First-principles data

double perovskite Cs2NaMoCl6 (#225) by HSE06 hybrid DFT -> volume of the conventional unit cell (40 atoms) 1168 Å³
W3GaC2 (P63/mmc) by PET-OMat-S (machine-learned potential) -> volume of the conventional unit cell (12 atoms) 150.9 Å³, volume per atom 12.58 Å³
Hf4ON (#109) by r2SCAN meta-GGA -> volume of the conventional unit cell 368.9 Å³, number of atoms in the cell 24
Sc3InO2 (scandium indium oxide) (#59) by r2SCAN meta-GGA -> volume of the conventional unit cell 215.8 Å³, number of formula units Z 2, volume per atom 17.98 Å³
Al3InS4Se2 (#8) by DFT-LDA -> volume of the conventional unit cell 488.7 Å³, number of formula units Z 2
CoRhS3 (cobalt rhodium sulfide) (#148) by r2SCAN meta-GGA -> volume of the conventional unit cell (hexagonal axes) 454.8 Å³, number of formula units Z 6
Pd-Ag compound PdAg15 (#187) by r2SCAN+rVV10 -> volume of the conventional unit cell (16 atoms) 268.8 Å³
PtPd2NiSi2 (platinum palladium nickel silicide) (#156) by PET-OMat-S (machine-learned potential) -> volume of the conventional unit cell (Z = 1) 87.62 Å³
Sr2CuAuSb2 (strontium copper gold antimonide) (#187) by r2SCAN+rVV10 -> volume of the conventional unit cell (6 atoms) 160.9 Å³
Gd-Ag compound GdAg2 (#139) by DFT (PBEsol) -> volume of the conventional unit cell (Z = 2) 125.9 Å³
Na4AlHfSi2O8(PO4) (#9) by PBE0 -> volume of the conventional unit cell 1024 Å³, number of atoms in the cell 84, volume per atom 12.19 Å³
Nb4Cr2Si5 (niobium chromium silicide) (#72) by DFT (PBEsol) -> volume of the conventional unit cell (Z = 4) 617.3 Å³
ordered Sn0.75Ge0.25O2 (#148) by DFT (PBEsol) -> volume of the conventional unit cell (hexagonal axes) 378.1 Å³, number of atoms in the cell 36, volume per atom 10.50 Å³
zinc-blende InP (F-43m) by optB86b-vdW -> volume of the conventional unit cell (8 atoms) 207.4 Å³
Sc2BiAlO6 (R3) by WC -> volume of the conventional unit cell (hexagonal axes, 30 atoms) 357.5 Å³, volume per atom 11.92 Å³
K2PNO6 (#6) by AM05 -> volume of the conventional unit cell 177.2 Å³, number of atoms in the cell 10, volume per atom 17.72 Å³